Simulation summary

Crystal	Space group	System	Method	Remark	Result	measured
ordered inverse spinel Ga2MgO4	P4122	Ga self-interstitial, in the growth environment that most promotes this defect	r2SCAN with HSE06 band edges	-	formation energy with Fermi level at valence band top (charge +3) -5.45 eV; formation energy with Fermi level at valence band top (charge +1) 2.43 eV; formation energy with Fermi level at valence band top (charge 0) 7.14 eV	-
Fm-3m MgSe(100) on I-42d AgAlSe2(101)	-	-	r2SCAN+rVV10 with HSE06 band edges	-	valence offset (film less substrate) 0.10 eV; conduction offset (film less substrate) 0.32 eV	-
tetragonal CuMoTi2	P4/mmm	-	DFT (r2SCAN)	-	bulk modulus 152 GPa	-
hexagonal AlC2CuV4	P-6m2	-	DFT (r2SCAN)	-	width of hyperbolic range 0.00 eV; mean interband ε2 from 800 to 2500 nm 45	-
hexagonal HfSiTi	P-62m	-	DFT (r2SCAN)	-	shear modulus 97.0 GPa; Young's modulus 240 GPa; Poisson ratio 0.24; density 8.23 g/cm³; hydrostatic bulk modulus 150 GPa; universal anisotropy index 0.44	-
tetragonal As4CdSi2Zn	I-4	-1% equibiaxial strain in (100)	DFT-PBEsol	without LO-TO splitting	highest zone-center phonon 394 cm⁻¹	-
CsAgSeBr6	P312	-	r2SCAN+rVV10	-	band centre from the valence band top (filled shells, Br 4p) -2.03 eV	-
orthorhombic CaLu2O4	Cmcm	-	DFT (r2SCAN)	-	energy above hull 44 meV/atom; cohesive energy 6.79 eV/atom; density 8.08 g/cm³	CaLu2O4 (CaFe2O4 type, Pnma): density 8.09 g/cm³ (single crystal, X-ray diffraction)
triclinic Be2HgI6In2	P-1	-	r2SCAN+rVV10	-	band centre from the valence band top (filled shells, I 5p) -2.63 eV	-
tetragonal Cr4Si7Zr4	I4/mmm	(100) surface plane, top layer Zr2Si6, then Si and, on the other side, top layer Si, then 2 Zr	DFT (r2SCAN)	-	mean surface energy 1.97 J/m²; mean tensile surface stress averaged over directions 0.8 N/m	-
rhombohedral Ca2RhZn6	R-3m	(0001) surface plane, slab: large	DFT (r2SCAN)	-	adsorption energy of H by r2SCAN -0.47 eV	-
monoclinic Cr2O8P2Zn	C2/c	-	hybrid DFT (HSE06)	-	computed band gap 3.4 eV	-